Task: estimate the DD-RSH-CAM result for Li<sub>Ca</sub> in orthorhombic CaY<sub>2</sub>O<sub>4</sub> in Cmcm (remark: further charges may be stable).
Answer: transition level above valence band (+1/-1) 1.71 eV and transition level below conduction band (+1/-1) 4.47 eV

Q: What does r²SCAN with HSE06 band edges give for Cu<sub>i</sub> in rutile MgF<sub>2</sub> in P4<sub>2</sub>/mnm?
A: The transition level above valence band (0/-1) is 7.74 eV and the transition level below conduction band (0/-1) is 1.73 eV.

Q: What does HSE06 give for Cl<sub>O</sub> in Ruddlesden–Popper Ba<sub>3</sub>Zr<sub>2</sub>O<sub>7</sub> (crystallographic site 4e, x/a = 0, y/b = 0, z/c = 0.31)?
A: The transition level above valence band (+1/0) is 4.68 eV and the transition level below conduction band (+1/0) is 0.00 eV.

Q: What does DD-RSH-CAM give for P<sub>Ga</sub> in monoclinic GaAl<sub>2</sub>P<sub>3</sub> in Cc?
A: The transition level above valence band (+2/+1) is 1.35 eV, the transition level below conduction band (+2/+1) is 1.09 eV, the transition level above valence band (+1/0) is 1.49 eV, the transition level below conduction band (+1/0) is 0.94 eV, the transition level above valence band (0/-1) is 2.38 eV and the transition level below conduction band (0/-1) is 0.05 eV.

Task: estimate the HSE06 result for V<sub>As</sub> in orthorhombic ordered InAs<sub>0.25</sub>P<sub>0.75</sub> in Amm2.
Answer: transition level above valence band (+1/-1) 0.91 eV and transition level below conduction band (+1/-1) 0.20 eV

Q: What does r²SCAN with HSE06 band edges give for N on O's site in SrCrO4 in I41/a (remark: further charges may be stable)?
A: The transition level above valence band (+3/+1) is 1.51 eV and the transition level below conduction band (+3/+1) is 2.34 eV.

Task: estimate the HSE06 result for Sn<sub>As</sub> in triclinic As<sub>2</sub>Se<sub>3</sub> in P-1 (atomic position 2i: 0.06, 0.13, 0.16) (remark: further charges may be stable).
Answer: transition level above valence band (0/-1) 0.54 eV and transition level below conduction band (0/-1) 1.36 eV

Task: estimate the r²SCAN with HSE06 band edges result for Mg on Dy's site in Li3DySb2 in P-3m1 (remark: 4f levels left out).
Answer: transition level above valence band (0/-1) 0.01 eV and transition level below conduction band (0/-1) 0.12 eV

Task: estimate the r²SCAN with HSE06 band edges result for P on Al's site in α-Al2O3 in R-3c (remark: further charges may be stable).
Answer: transition level above valence band (-2/-4) 7.38 eV and transition level below conduction band (-2/-4) 0.72 eV

Task: estimate the HSE06 result for N on Te's site in MgInAlTe4 in I-4 (remark: further charges may be stable).
Answer: transition level above valence band (0/-1) 0.33 eV and transition level below conduction band (0/-1) 1.85 eV

Q: What does r²SCAN with HSE06 band edges give for Zr on Sm's site in Pb2SmAl3O8 in Pn-3m (remark: further charges may be stable; The perfect crystal gains by a distortion that a defect or a carrier set off in another calculation, so it is probably unstable at 0 K, and these numbers are for the undistorted form; 4f levels left out)?
A: The transition level above valence band (+1/0) is 3.46 eV and the transition level below conduction band (+1/0) is 0.61 eV.

Task: estimate the HSE06 result for interstitial La in pyrochlore La2Hf2O7 in Fd-3m.
Answer: transition level above valence band (+3/+2) 4.69 eV and transition level below conduction band (+3/+2) 1.29 eV

Task: estimate the r²SCAN with HSE06 band edges result for Se<sub>B</sub> in chalcopyrite CuBSe<sub>2</sub>.
Answer: transition level above valence band (+1/0) 0.47 eV, transition level below conduction band (+1/0) 1.92 eV, transition level above valence band (0/-1) 1.10 eV, transition level below conduction band (0/-1) 1.29 eV, transition level above valence band (-1/-2) 1.56 eV and transition level below conduction band (-1/-2) 0.83 eV

Q: What does r2SCAN give for V<sub>Si</sub> in zircon-type ZrSiO<sub>4</sub> (remark: v_Si(0) can rearrange into a lower defect; the host may rearrange around v_Si(0); the host may rearrange around v_Si(-1); v_Si can rearrange into a lower defect)?
A: The transition level above valence band (0/-1) is 1.46 eV.

Q: What does HSE06 give for Pd<sub>Ta</sub> in a-Ta<sub>2</sub>O<sub>5</sub> (mean across sites) (remark: this method failed its lab check; a learned potential made the glass)?
A: The transition level above valence band (-3/-4) is 4.20 eV, the transition level below conduction band (-3/-4) is 0.69 eV, the transition level above valence band (0/-2) is 1.91 eV, the transition level below conduction band (0/-2) is 2.98 eV, the transition level above valence band (-1/-3) is 2.25 eV and the transition level below conduction band (-1/-3) is 2.64 eV.

Task: estimate the DD-RSH-CAM result for As on S's site in ZrS3 in P21/m (site 2e at 0.03 0.25 0.83).
Answer: transition level above valence band (+3/+2) 0.18 eV, transition level below conduction band (+3/+2) 2.06 eV, transition level above valence band (+2/+1) 0.67 eV, transition level below conduction band (+2/+1) 1.57 eV, transition level above valence band (+1/0) 1.30 eV and transition level below conduction band (+1/0) 0.94 eV